Computed values

At the TM level, cubic antiperovskite K3OI shows a volume of the unit cell (5 atoms) of 146.4 Å³.
According to HSE, HfNb6C2N5 in Imm2, No. 44 has a volume of the unit cell of 304.3 Å³ and a number of atoms in the cell of 28.